Task: estimate the DFT (r2SCAN) result for Y₁₀Sn₃Te₃ in P-62m.
Answer: volume per atom 27.9 Å3/atom

Q: What does MACE-MPA-0 (machine-learned potential) give for SrCdCu4O6 in Pmm2?
A: The volume per atom is 13.1 Å3/atom.

Q: What does DFT (r2SCAN) give for ScGaAl2S6 in C2/c?
A: The volume per atom is 20.3 Å3/atom.

Task: estimate the DFT-PBEsol result for HfPtNiCu in Pmmm.
Answer: volume per atom 14.1 Å3/atom

Q: What does r2SCAN+rVV10 give for U₈VMo₂Tc in P6mm?
A: The volume per atom is 17.4 Å3/atom.

Task: estimate the DFT (r2SCAN) result for Ba₃HfTi₂O₉ in P-3m1.
Answer: volume per atom 13.3 Å3/atom

Q: What does PET-MAD-S 1.6 (machine-learned potential) give for ordered Zn₀.₂₅Hg₀.₇₅Se in Amm2?
A: The volume per atom is 29.4 Å3/atom.

Task: estimate the DFT-PBEsol result for LuGaSn₂ in P4/nmm.
Answer: volume per atom 22.2 Å3/atom

Q: What does MACE-MPA-0 (machine-learned potential) give for LaAg₂GeSb in P4/nmm?
A: The volume per atom is 23.6 Å3/atom.

Task: estimate the DFT (r2SCAN) result for ordered Ga₂.₅Al₇.₅O₁₃ in R-3m.
Answer: volume per atom 10.9 Å3/atom

Q: What does PET-OMat-S (machine-learned potential) give for MnSn4 in Fmmm?
A: The volume per atom is 24.8 Å3/atom.

Task: estimate the r2SCAN+rVV10 result for CdIn2Se4 in I-42m.
Answer: volume per atom 28.4 Å3/atom